Calculated properties

crystal	space group	system	method	result
Ti5Ge	Cmmm	-	GGA-PBEsol	density of states N(E) averaged over approximately EF ± 0.2 eV 1.169 states/eV per atom
Ni3B2	Immm	+1% uniaxial strain along [001]	r²SCAN	density of states N(E) averaged over approximately EF ± 0.2 eV 0.352 states/eV per atom; strain energy per atom 0.451 meV/atom; uniaxial normal stress (compression negative) 1.867 GPa
Ba2HgGe	Fm-3m	-	LDA	density of states N(E) averaged over approximately EF ± 0.2 eV 0.156 states/eV per atom; average electron speed at the Fermi level 3.987 10⁵ m/s
Ba3Pd7In2	C2/m	(100) surface, 4.7 Å film	GGA-PBEsol	density of states N(E) averaged over approximately EF ± 0.2 eV 0.436 states/eV per atom